Calculated properties

compound & space group & theory & remark & result \\
\hline
V$_{4}$AlSn & I422 & MACE-MPA-0 (machine-learned potential) & - & unit-cell volume 195.5 Å³; number of atoms in the cell 12 \\
NbOBr$_{2}$F & Imm2 & rev-vdW-DF2 & - & unit-cell volume (Z = 2) 244.4 Å³ \\
Ga$_{4}$TeSe$_{5}$ & C2 & DFT (LDA) & - & unit-cell volume 434.3 Å³; number of formula units Z 2; volume per atom 21.71 Å³ \\
GaAl2BAs4 & Cm & DFT (PBE) & - & unit-cell volume 692.5 Å³; number of formula units Z 4 \\
Na$_{2}$PdPt$_{2}$Se$_{4}$ & Fmmm & r²SCAN+rVV10 & - & unit-cell volume 816.8 Å³; number of atoms in the cell 36 \\
Zr2Pt2GePb & R3m & DFT (r2SCAN) & - & unit-cell volume (hexagonal axes, 18 atoms) 379.1 Å³ \\
HfTaGe & Fmmm & DFT (r2SCAN) & - & unit-cell volume 427.1 Å³; number of atoms in the cell 24; volume per atom 17.80 Å³ \\
Hf2V2C3N & R-3m & DFT (PBEsol) & - & unit-cell volume (hexagonal axes, Z = 3) 247.2 Å³; volume per atom 10.30 Å³ \\
Hf$_{6}$Tl$_{2}$O & Fm-3m & DFT (r2SCAN) & - & unit-cell volume (36 atoms) 703.8 Å³ \\
Ag$_{3}$Hg$_{2}$In$_{3}$Te$_{6}$Se$_{2}$ & P1 & HISS & - & unit-cell volume 518.5 Å³; number of formula units Z 1 \\
Pb$_{2}$MgSi$_{2}$O$_{7}$ & P-42$_{1}$m & DFT (r2SCAN) & - & unit-cell volume 342.0 Å³; number of formula units Z 2; volume per atom 14.25 Å³ \\
AlGa$_{2}$N$_{3}$ & P3m1 & DFT (LDA) & - & unit-cell volume 129.3 Å³; number of formula units Z 2; volume per atom 10.78 Å³ \\
CaYNi$_{8}$C$_{2}$ & P6/mmm & DFT (r2SCAN) & - & unit-cell volume 143.0 Å³; number of atoms in the cell 12 \\
CoMn2TaO6 & P1 & DFT (r2SCAN) & - & unit-cell volume (10 atoms) 108.2 Å³; volume per atom 10.82 Å³ \\
Mg$_{2}$STe & P3m1 & PET-OMat-S+D3(BJ) (machine-learned potential) & - & unit-cell volume 108.6 Å³; number of formula units Z 1; volume per atom 27.15 Å³ \\
Ca$_{2}$MoSeO$_{8}$ & I-4 & DFT (r2SCAN) & - & unit-cell volume 305.7 Å³; number of atoms in the cell 24 \\
C$_{6}$H$_{22}$F$_{4}$N$_{2}$Sn & P-1 & r²SCAN+D3(BJ) & doubtful & unit-cell volume 296.1 Å³; number of formula units Z 1; volume per atom 8.460 Å³ \\
BaSn$_{2}$ & P6$_{3}$/mmc & MACE-MPA-0 (machine-learned potential) & - & unit-cell volume (6 atoms) 215.8 Å³ \\
RbYFeBr$_{6}$ & C2 & r²SCAN+U+rVV10 & - & unit-cell volume 633.1 Å³; number of atoms in the cell 18 \\
NaBeP & P4/nmm & DFT (r2SCAN) & - & unit-cell volume 93.85 Å³; number of formula units Z 2; volume per atom 15.64 Å³ \\
Mn$_{6}$AlGe & P4/mmm & DFT (r2SCAN) & - & unit-cell volume (Z = 1) 111.9 Å³ \\
ZrSnS$_{4}$ & Cmmm & DFT (PBEsol) & - & unit-cell volume (Z = 2) 273.8 Å³ \\
SrAg10Al2 & Immm & DFT (r2SCAN) & - & unit-cell volume 489.6 Å³; number of atoms in the cell 26 \\
Mg$_{2}$(CO$_{3}$)I$_{2}$ & P321 & DFT (r2SCAN) & - & unit-cell volume 169.7 Å³; number of atoms in the cell 8; volume per atom 21.21 Å³ \\
TiMoSe$_{4}$ & P2/m & r²SCAN+rVV10 & - & unit-cell volume 126.8 Å³; number of formula units Z 1 \\
Zr$_{3}$TeO$_{8}$ & Pc & DFT (r2SCAN) & - & unit-cell volume 296.6 Å³; number of formula units Z 2; volume per atom 12.36 Å³ \\
Sn$_{2}$Pt$_{2}$SSe$_{7}$ & P3m1 & rev-vdW-DF2 & - & unit-cell volume 274.7 Å³; number of atoms in the cell 12; volume per atom 22.89 Å³ \\
NaLiSn$_{2}$N$_{2}$ & Pmc2$_{1}$ & r²SCAN+rVV10 & - & unit-cell volume 196.3 Å³; number of formula units Z 2 \\
Ca2TiO4 & Fddd & DFT (r2SCAN) & - & unit-cell volume (56 atoms) 803.0 Å³ \\
LaIrAl$_{6}$ & P4/mmm & PET-OMAD-S (machine-learned potential) & - & unit-cell volume 152.9 Å³; number of formula units Z 1 \\
FeAuNi & I4mm & hybrid DFT (HSE06) & - & unit-cell volume (Z = 2) 85.01 Å³; volume per atom 14.17 Å³ \\
In$_{2}$AlN$_{3}$ & Imm2 & PET-OMat-S (machine-learned potential) & - & unit-cell volume (12 atoms) 168.5 Å³ \\